Formula & Symmetry & System & Theory & Remark & Result \\
\hline
Rb$_{3}$Bi$_{3}$Te$_{2}$SSe$_{3}$ & Cm, no. 8 & keeping the K$_{3}$Bi$_{3}$Te$_{2}$SSe$_{3}$ lattice & DFT-PBEsol & without LO-TO splitting & highest optical phonon frequency at Γ 202 cm^-1 \\
Ir$_{2}$InSn & P4/mmm, no. 123 & - & BEEF-vdW & - & theoretical electronic band gap 0.00 eV \\
Zr$_{2}$ON$_{2}$ & C2/c, no. 15 & - & DFT-PBEsol & - & net spin moment 0.00 Bohr magnetons per atom \\
K$_{3}$BiO$_{3}$ & I$\bar{4}$3m, no. 217 & - & DFT (r2SCAN) & - & F$_{vib}$ including zero-point energy at 50 K 39 meV per atom; F$_{vib}$ including zero-point energy at 100 K 35 meV per atom; F$_{vib}$ including zero-point energy at 200 K 16 meV per atom; F$_{vib}$ including zero-point energy at 298 K -13 meV per atom; F$_{vib}$ including zero-point energy at 600 K -142 meV per atom; F$_{vib}$ including zero-point energy at 1000 K -371 meV per atom \\
NaBeAs & P6$_{3}$/mmc, no. 194 & - & DFT (r2SCAN) & - & main component V$_{zz}$ of the EFG tensor at Na -0.38 ×10²¹ V/m²; sodium electric field gradient (EFG) asymmetry parameter 0.00; Na quadrupolar coupling constant C$_{Q}$ (absolute value) 0.952 MHz; Na NQR frequency ν$_{NQR}$ (highest line) 0.476 MHz; main component V$_{zz}$ of the EFG tensor at Be 0.94 ×10²¹ V/m²; beryllium electric field gradient (EFG) asymmetry parameter 0.00 \\
Sc4RhPd5 & C2/m & - & DFT (r2SCAN) & - & unscreened intraband plasma energy 3.33 eV; minimum Drude plasma frequency over polarization directions 3.12 eV; energy of the lowest-lying plasmon 10.43 eV; plasmonic quality factor −ε$_{1}$/ε$_{2}$ at 633 nm 0.06; solar-weighted absorptance of an optically thick sample 44 %; fraction of daylight transmitted by a 10-nm-thick film 30 % \\
PdIn3Zn4 & P4/mmm & - & N12 & - & lowest optical phonon frequency at Γ (imaginary shown as negative) -46.36 cm^-1 \\
ZrNb$_{5}$ & Cmmm, no. 65 & - & DFT (r2SCAN) & - & imaginary part of the dielectric constant due to interband transitions at 3 eV 17; imaginary part of the dielectric constant due to interband transitions at 5 eV 18 \\
Bi$_{2}$SeS$_{2}$ & Immm, no. 71 & - & HSE06+SOC & - & intrinsic thermopower at room temperature with a scattering rate proportional to the density of states -25 μV K⁻¹; intrinsic thermopower at 600 K with a scattering rate proportional to the density of states -92 μV K⁻¹; intrinsic thermopower at 900 K with a scattering rate proportional to the density of states -121 μV K⁻¹ \\
Pu$_{2}$O$_{2}$S & P$\bar{3}$m1, no. 164 & point defect V$_{\mathrm{O}}^{0}$, relative to the pure elements, supercell of 30 atoms & DFT (r2SCAN) & doubtful: it includes the strain energy of another functional's geometry & E$_{f}$ 5.79 eV \\
LaMnNi$_{2}$ & R$\bar{3}$m, no. 166 & - & DFT (r2SCAN) & - & main component V$_{zz}$ of the EFG tensor at La -9.09 ×10²¹ V/m²; lanthanum electric field gradient (EFG) asymmetry parameter 0.15; La quadrupolar coupling constant C$_{Q}$ (absolute value) 45.3 MHz; La NQR frequency ν$_{NQR}$ (highest line) 9.68 MHz; main component V$_{zz}$ of the EFG tensor at Mn 8.38 ×10²¹ V/m²; manganese electric field gradient (EFG) asymmetry parameter 0.04 \\
SrNbO$_{2}$ & I4/mmm, no. 139 & - & DFT (r2SCAN) & - & V/N 15.2 A^3/atom \\
CsRb2Ge2Br7 & C2/m & - & r²SCAN+rVV10 & - & hole eff. mass (a direction) 0.12 m_e; hole mass along the b-axis 0.13 m_e \\
Cs$_{2}$TiTe$_{3}$ & Cmcm, no. 63 & (201)-oriented surface & r²SCAN+rVV10 & - & surface energy σ 0.23 J/m2 \\
NiSe & R$\bar{3}$m, no. 166 & 2D sheet, 4-layer-thick film & r²SCAN+D3(BJ) & - & mean nearest-neighbour (NN) spacing 2.300 Å; out-of-plane distance between the outermost atoms 21.27 Å; mean interlayer d-spacing 6.022 Å \\
Ti$_{2}$TaCd & Fm$\bar{3}$m, no. 225 & - & DFT-PBEsol & - & electron-phonon resistivity at 300 K 43.9 uOhm cm \\